With r²SCAN, we obtain for Ba15Ni2P2 (Immm) a unit cell volume (38 atoms) of 2091 Å³.

With r²SCAN, we obtain for NaCdAs (Pnma) a conventional cell volume (Z = 4) of 271.8 Å³.

With r²SCAN, we obtain for Mg5 Nb1 Rh4 (Cmmm, No. 65) a volume of the unit cell (20 atoms) of 325.0 Å³.

Calculations on Ca4ZnAl3 (Pmm2) with r²SCAN yield a volume of the unit cell (Z = 1) of 216.6 Å³.